r2SCAN+U gives SrMnO<sub>2</sub>I (Cmcm) (at 600 K) a cubic anharmonic force as a percentage of the harmonic force at classical thermal displacements of 23, a Γ<sub>4ph</sub> as a percentage of Γ<sub>total</sub> for heat-carrying phonons of 18 and a wave-like tunneling share of κ<sub>L</sub> in percent of 11.

r²SCAN predicts that IrGe (P6<sub>3</sub>/mmc) has a real part of the relative permittivity at 633 nm of -11 and an imaginary relative permittivity (2nk) at 633 nm of 20.